| compound | space group | case | functional | remark | result |
|---|---|---|---|---|---|
| rhombohedral Mo2TiB6 | R-3m, rhombohedral | - | DFT (PBE) | - | longitudinal sound speed in the polycrystalline material 9.037 km s⁻¹; transverse sound velocity v_t of the polycrystalline aggregate 5.348 km s⁻¹; θ_D^el 856.9 K |
| trigonal AlGa2PAs2 | P3m1, trigonal | +1.5% (11-20) biaxial strain, out-of-plane dimension fixed | HSE06@PBE | - | theoretical energy band gap 1.58 eV |
| LiMg2Au | Fm-3m | - | DFT (r2SCAN) | - | lowest of the three principal plasma energies 7.50 eV; solar absorptivity of a planar surface 21 %; LSPR quality factor −ε′/ε″ (λ = 633 nm) 3.79; reflectance at 633 nm 88 %; luminous transmittance in daylight (10 nm film) 65 %; reflectivity difference ΔR between polarisations at λ = 633 nm 0 points |
| orthorhombic SnAl6Ga4 | Immm, orthorhombic | - | DFT (LDA) | - | theoretical energy band gap 0.00 eV |
| NpCl4 | I41/amd | - | r2SCAN+rVV10 | - | net magnetic moment μ 0.60 Bohr magnetons per atom |
| orthorhombic NiLiB | Cmcm, orthorhombic | - | DFT (r2SCAN) | - | mass per unit volume 3.79 g/cm³; E_coh 4.28 eV atom⁻¹; DOS at the Fermi level 0.43 per eV per atom |
| Zr3CS2 | R-3m | - | DFT (PBEsol) | - | mass per unit volume 6.15 g/cm³; DOS at the Fermi level 0.19 per eV per atom |
| NbNi2 | Fd-3m | - | DFT (r2SCAN) | - | formation energy -0.20 eV atom⁻¹ |
| tetragonal CoCuYP2 | I-4m2, tetragonal | - | DFT (PBE) | - | lowest optical phonon frequency at Γ (imaginary shown as negative) 127.5 1/cm |
| RbCu3PdO6 | P-3m1 | - | DFT (r2SCAN) | the magnetic order is undecided | net magnetic moment μ 0.18 Bohr magnetons per atom |
| orthorhombic AlGa2As3 | Imm2, orthorhombic | (010)-oriented surface, t_film = 18.3 Å | PW91 | - | theoretical energy band gap 1.02 eV |
| monoclinic Li15N3Te7 | Cm, monoclinic | - | hybrid DFT (HSE06) | - | cell volume per atom 22.0 A^3/atom |
| Lu6Os7Ge5 | P-62m | - | DFT (r2SCAN) | - | net magnetic moment μ 0.03 Bohr magnetons per atom |
| ScSi(SH)S3 | Cm | - | r2SCAN+rVV10 | - | formation energy -1.07 eV atom⁻¹ |
| trigonal zinc silicon nitride | P3m1, trigonal | (0001) in-plane biaxial strain of +1% | PBEsol+U | - | hole effective mass m_h* harmonically averaged over directions 0.705 m0; strain energy per atom 2.410 meV/atom; mean biaxial stress (tension positive) 4.165 GPa |
| orthorhombic ordered Sn0.5Si0.5O2 | Cmmm, orthorhombic | - | GW (G₀W₀@PBE) | - | theoretical energy band gap 4.14 eV |